Computed values

According to r²SCAN, ScHfZr2 (001) [Pnma, orthorhombic] (6.4 Å film) has a surface energy σ of 1.82 J m⁻².
At the r2SCAN + spin-orbit coupling level, GaSiS3 [P-31m, trigonal] shows a S (undoped, τ ∝ 1/DOS, 900 K) of -687 uV/K.
According to mBJ, MgHg2Te3 [Imm2, orthorhombic] has a harmonic average of the effective mass of holes over crystal directions of 0.228 m_e.
According to r2SCAN+rVV10, BeZnTe2 [P3m1] has a harmonic average of the effective mass of holes over crystal directions of 0.330 m_e.
At the r²SCAN level, CaSc2Au3 [P4/mmm, tetragonal] shows a density of states at the Fermi energy of 0.60 per eV per atom.
According to r2SCAN+rVV10, P42/mnm GeO2 (100) covered by I41/amd MoB (001) (remark: this method failed a lab check: work of separation) has a W_sep of 1.43 J m⁻².
According to r2SCAN shifted to the HSE06 gap, Cs2RuTe3O12 [R-3m] has an ordinary refractive index at 589 nm of 2.18 and a RI at 589 nm (along c) of 2.61.
According to r²SCAN, Si64F [P-43m, cubic] has a Vzz(F) of 0.00 ×10²¹ V/m².
According to r²SCAN, Bi12NbO20 [I23, cubic] has a shear modulus G of 29.9 GPa, a Young's modulus of elasticity of 75.8 GPa, a Poisson's ratio σ of 0.27, a density ρ of 8.84 g/cm^3, a bulk modulus of 54.2 GPa and a universal anisotropic index of 0.32.
At the r²SCAN level, Ti2C [I41/amd] shows a density of states within about 0.4 eV of the Fermi energy of 0.499 states/eV per atom.
According to r²SCAN, Cu2ZnGeS4 [Ama2, orthorhombic] (+1.5% biaxial strain in the (100) plane) has a density of states within about 0.4 eV of the Fermi energy of 0.294 states/eV per atom, a strain energy Es of 2.308 meV per atom and an average in-plane stress (tensile positive) of 1.451 GPa.
According to HSE, rock-salt RbCl [Fm-3m, cubic] has an electronic part of the relative permittivity (εel) of 2.25, an optical refractive index of 1.50, a n_max − n_min of 0.000, a normal-incidence reflectance below the band gap of 0.040 and an electronic polarizability of 4.92 Å³ per formula unit. In the lab, RbCl (Fm-3m) shows an electronic permittivity of 2.18 (298 K) and a refractive index of 1.465 (at 10000 nm).
At the r2SCAN shifted to the HSE06 gap level, La2OSeF2 [R-3m, rhombohedral] shows an absorption threshold for vertical transitions at α = 1 μm⁻¹ of 4.14 eV, a calculated E_onset − Eg of 0.37 eV, an absorption threshold for vertical transitions at α = 10 μm⁻¹ of 4.56 eV, an optical absorption coefficient for vertical transitions at a wavelength of 589 nm of 0.00 per μm and a maximum theoretical PV efficiency for a 0.5-micrometer-thick absorber (direct absorption only) of 0.0 %.
At the r2SCAN+U+rVV10 level, monoclinic CrI3 shows an elastic constant C46 of -0.8 GPa.
According to r2SCAN and r2SCAN+rVV10, PSe [P21/c] has a static εr of 6.9.
According to r2SCAN+rVV10, ZnGa2TeSe3 [P1, triclinic] has a Vzz(Zn) of -0.58 ×10²¹ V/m², a ηQ(Zn) of 0.67, an unsigned quadrupole coupling constant (QCC) of Zn of 1.70 MHz, a frequency of the uppermost Zn NQR line of 0.475 MHz, a Vzz(Te) of -29.5 ×10²¹ V/m² and a ηQ(Te) of 0.56.